Calculated properties

1. beta-Si3N4 (P63/m), oxygen–aluminum complex (O_N–Al_Si): DFT-HSE06 (remark: the host may rearrange around Al_Si–O_N(-2); the host may rearrange around O_N(-1)) binding energy (positive if they attract) (Al_Si(-1) + O_N(-1) → Al_Si–O_N(-2)) -0.24 eV
2. hexagonal GaN, vacancy–vacancy complex (V_N–V_Ga): DFT-HSE06 binding energy (positive if they attract) (Fermi level at the valence band's top) 1.44 eV, binding energy (positive if they attract) (Fermi level at mid-gap) 2.39 eV, binding energy (positive if they attract) (Fermi level at the conduction band's bottom) 2.90 eV, binding energy (positive if they attract) (between neutral defects) 3.99 eV